We ran r2SCAN+rVV10 with HSE06 band edges on a ZrO2(001) [P42/nmc]/HfSe3(001) [P21/m] junction and found that its VBM of ZrO2 relative to HfSe3 is -2.29 eV and its CBM of ZrO2 relative to HfSe3 is 2.58 eV.

When an Y2MoO6(100) [C2/c]/Sr2ZnN2(001) [I4/mmm] junction is calculated with r2SCAN+rVV10 with HSE06 band edges, the VBM of Y2MoO6 relative to Sr2ZnN2 is -2.49 eV and the CBM of Y2MoO6 relative to Sr2ZnN2 is -0.78 eV.

When a Bi2GeTe4(0001) [R-3m]/PbTi3O7(001) [P21/m] junction is calculated with r2SCAN+rVV10 with HSE06 band edges, the VBM of Bi2GeTe4 relative to PbTi3O7 is 1.79 eV.

We ran r2SCAN+rVV10 with HSE06 band edges on a ZrO2(100) [Pca21]/GeSb2Te4(0001) [R-3m] junction and found that its VBM of ZrO2 relative to GeSb2Te4 is -3.14 eV.

We ran r2SCAN+rVV10 with HSE06 band edges on an AlN(10-10) [P63mc]/CaTe(100) [Fm-3m] junction and found that its VBM of AlN relative to CaTe is -1.66 eV and its CBM of AlN relative to CaTe is 1.96 eV.

When an InSe(0001) [R3m]/Bi2In4S9(101) [P21/m] junction is calculated with r2SCAN+rVV10 with HSE06 band edges, the VBM of InSe relative to Bi2In4S9 is -0.08 eV.

When a Si3N4(10-10) [P63/m]/TiO2(100) [P42/mnm] junction, fit 2 is calculated with r2SCAN+rVV10 with HSE06 band edges, the VBM of Si3N4 relative to TiO2 is 1.82 eV and the CBM of Si3N4 relative to TiO2 is 4.24 eV.

When an YF3(010) [Pnma]/MgF2(110) [P42/mnm] junction is calculated with r2SCAN+rVV10 with HSE06 band edges, the VBM of YF3 relative to MgF2 is -0.16 eV and the CBM of YF3 relative to MgF2 is 0.53 eV.

We ran r2SCAN+rVV10 with HSE06 band edges on a NaBr(100) [Fm-3m]/Cu2ZnGeTe4(001) [I-4] junction and found that its VBM of NaBr relative to Cu2ZnGeTe4 is -2.19 eV and its CBM of NaBr relative to Cu2ZnGeTe4 is 2.76 eV.

When a V2MoO8(010) [Cmm2]/GaAs(110) [F-43m] junction is calculated with r2SCAN+rVV10 with HSE06 band edges, the VBM of V2MoO8 relative to GaAs is -0.881 eV and the CBM of V2MoO8 relative to GaAs is -0.239 eV.

We ran r2SCAN+rVV10 with HSE06 band edges on a GaN(110) [F-43m]/Ca2Si(100) [Pnma] junction and found that its VBM of GaN relative to Ca2Si is -1.84 eV and its CBM of GaN relative to Ca2Si is 0.492 eV.

When a Sb2AsS2(20-1) [C2/m]/GaAs(100) [F-43m] junction, fit 2 is calculated with r2SCAN+rVV10 with HSE06 band edges, the VBM of Sb2AsS2 relative to GaAs is 0.0629 eV and the CBM of Sb2AsS2 relative to GaAs is -0.637 eV.

We ran r2SCAN+rVV10 with HSE06 band edges on a LiF(100) [Fm-3m]/MgMoN2(10-12) [P63/mmc] junction and found that its VBM of LiF relative to MgMoN2 is -6.16 eV and its CBM of LiF relative to MgMoN2 is 4.41 eV.

When a ZnRh2O4(111) [Fd-3m]/MoSe2(0001) [P63/mmc] junction is calculated with r2SCAN+rVV10 with HSE06 band edges, the VBM of ZnRh2O4 relative to MoSe2 is -0.604 eV and the CBM of ZnRh2O4 relative to MoSe2 is 0.929 eV.

When a Cu2WS4(001) [I-42m]/SrMg2As2(0001) [P-3m1] junction is calculated with r2SCAN+rVV10 with HSE06 band edges, the VBM of Cu2WS4 relative to SrMg2As2 is -1.91 eV and the CBM of Cu2WS4 relative to SrMg2As2 is -1.47 eV.

We ran r2SCAN+rVV10 with HSE06 band edges on a BeAl2O4(100) [Pnma]/Bi2O2Te(112) [I4/mmm] junction and found that its VBM of BeAl2O4 relative to Bi2O2Te is -3.07 eV.

When a ZrO2(110) [Pca21]/InAs(110) [F-43m] junction is calculated with r2SCAN+rVV10 with HSE06 band edges, the VBM of ZrO2 relative to InAs is -3.44 eV and the CBM of ZrO2 relative to InAs is 1.77 eV.

We ran r2SCAN+rVV10 with HSE06 band edges on a NaCl(110) [Fm-3m]/LaGaO3(100) [Pnma] junction and found that its VBM of NaCl relative to LaGaO3 is -0.396 eV and its CBM of NaCl relative to LaGaO3 is 0.786 eV.

We ran r2SCAN+rVV10 with HSE06 band edges on a ThCu2P2(0001) [P-3m1]/AlP(111)A [F-43m] junction and found that its VBM of ThCu2P2 relative to AlP is 0.70 eV and its CBM of ThCu2P2 relative to AlP is -1.22 eV.

We ran r2SCAN+rVV10 with HSE06 band edges on a GeO2(100) [P42/mnm]/Ba4As2O(110) [I4/mmm] junction and found that its VBM of GeO2 relative to Ba4As2O is -4.62 eV and its CBM of GeO2 relative to Ba4As2O is -2.01 eV.

When a KMnF3(111) [Pm-3m]/ZnO(11-20) [P63mc] junction is calculated with r2SCAN+rVV10 with HSE06 band edges, the VBM of KMnF3 relative to ZnO is 0.166 eV and the CBM of KMnF3 relative to ZnO is 2.72 eV.

When an InGaN2(010) [Pmc21] [wurtzite (10-10)]/Tb2O2Te(101) [I4/mmm] junction is calculated with r2SCAN+rVV10 with HSE06 band edges (remark: 4f levels left out), the VBM of InGaN2 relative to Tb2O2Te is -1.26 eV and the CBM of InGaN2 relative to Tb2O2Te is -1.43 eV.

When a NiWO4(120) [P2/c]/BaNiO3(10-10) [P63/mmc] junction is calculated with r2SCAN+rVV10 with HSE06 band edges, the VBM of NiWO4 relative to BaNiO3 is 0.147 eV and the CBM of NiWO4 relative to BaNiO3 is 0.837 eV.

We ran r2SCAN+rVV10 with HSE06 band edges on a Ba4As2O(001) [I4/mmm]/InF3(10-14) [R-3c] junction, fit 2 and found that its VBM of Ba4As2O relative to InF3 is 5.80 eV and its CBM of Ba4As2O relative to InF3 is 0.490 eV.

When a PrScO3(101) [Pnma]/RbH(100) [Fm-3m] junction is calculated with r2SCAN+rVV10 with HSE06 band edges (remark: 4f levels left out), the VBM of PrScO3 relative to RbH is -1.04 eV and the CBM of PrScO3 relative to RbH is 1.12 eV.

When a Sr3P2O8(01-12) [R-3m]/TaRuSb(110) [F-43m] junction is calculated with r2SCAN+rVV10 with HSE06 band edges, the VBM of Sr3P2O8 relative to TaRuSb is -4.08 eV and the CBM of Sr3P2O8 relative to TaRuSb is 2.21 eV.

When a CsPbBr3(010) [Pnma]/Si(100) [Fd-3m] junction is calculated with r2SCAN+rVV10 with HSE06 band edges, the VBM of CsPbBr3 relative to Si is 0.172 eV and the CBM of CsPbBr3 relative to Si is 0.723 eV.

When a MgGeAs2(110) [I-42d]/Ge(110) [Fd-3m] junction is calculated with r2SCAN+rVV10 with dielectric-dependent hybrid r2SCAN band edges (remark: not checked against measurements), the VBM of MgGeAs2 relative to Ge is -0.94 eV and the CBM of MgGeAs2 relative to Ge is 0.13 eV.

When a NaRhO2(0001) [R-3m]/Tm2O2S(0001) [P-3m1] junction is calculated with r2SCAN+rVV10 with HSE06 band edges (remark: 4f levels left out), the VBM of NaRhO2 relative to Tm2O2S is 2.78 eV and the CBM of NaRhO2 relative to Tm2O2S is 1.90 eV.

When P42/mnm GeO2(100) on Ia-3 Lu2O3(110) is calculated with r2SCAN+rVV10 with HSE06 band edges, the VBM of GeO2 relative to Lu2O3 is -1.27 eV and the CBM of GeO2 relative to Lu2O3 is -3.23 eV.

We ran r2SCAN+rVV10 with HSE06 band edges on Fm-3m LiF(100) on Fm-3m MgS(100) and found that its VBM of LiF relative to MgS is -4.20 eV and its CBM of LiF relative to MgS is 3.81 eV.

When a CuBr(110) [F-43m]/Ga2AsP(112) [P-4m2] [zincblende (110)] junction, fit 2 is calculated with r2SCAN+rVV10 with HSE06 band edges (remark: not checked against measurements), the VBM of CuBr relative to Ga2AsP is -0.47 eV and the CBM of CuBr relative to Ga2AsP is -0.05 eV.